Simulation summary

Cs3RbPb5Po(CO3)4F4 [R3m]
functional: PBE0
computed electronic band gap: 2.84 eV

BiPtGaO6 [P-31c]
functional: r2SCAN
reflectance dip wavelength: 590 nm
reflectance at the dip: 17 %

GeO2 [Pa-3]
functional: PBEsol
arithmetic mean of the Voigt and Reuss shear moduli: 153.9 GPa
Hill-averaged Young's modulus: 384.9 GPa
elastic constant C11: 459.1 GPa
elastic constant C12: 156.8 GPa
elastic constant C44: 155.7 GPa
experiment: GeO2 (amorphous, vitreous): Young's modulus 43.3 GPa (298 K); GeO2 (tetragonal, P42/mnm): shear modulus 150 GPa

Ag2HgSnTeS3 [Cm], electrons
functional: r2SCAN+SOC
remark: The undoped crystal's own electrons and holes change the coefficient by 10 μV/K or more up to 10¹⁸ per cm³ at 300 K, up to 10¹⁹ at 600 K and up to 10¹⁹ at 900 K, and the second set's often at heavier doping and lower temperature too. Those values hang on the gap, and on giving electrons and holes the same relaxation time. r2SCAN usually makes a gap too narrow. HSE06 gives these bands a gap of 0.66 eV
900 K Seebeck coefficient when doped to 1e+18 carriers per cubic centimeter: -65 μV/K
900 K Seebeck coefficient when doped to 1e+19 carriers per cubic centimeter: -90 μV/K
900 K Seebeck coefficient when doped to 1e+20 carriers per cubic centimeter: -85 μV/K

C6H5IN2O2 [P-1]
functional: r2SCAN+rVV10
shear modulus: 7.9 GPa
modulus of elasticity in tension: 20.4 GPa
Poisson's ratio (μ): 0.29
mass density: 2.39 g/cm3
bulk modulus: 12.7 GPa
universal anisotropy factor AU: 7.4

CsPbCoH6 [Cm]
functional: optB86b-vdW
computed smallest direct gap: 1.619 eV

KNbO2F2 [P2_1/m]
functional: r2SCAN shifted to the HSE06 gap
long-wavelength index of refraction: 1.77
high-frequency dielectric constant: 3.13
optical constant n at 589 nm: 1.81
optical birefringence (λ → ∞): 0.174
birefringence at a wavelength of 589 nm: 0.195
Abbe value: 28

YbP5O14 [C2/c]
functional: r2SCAN
O 2p orbital occupancy per atom: 4.9
mean energy of the filled oxygen 2p states measured from the valence band edge: -3.26 eV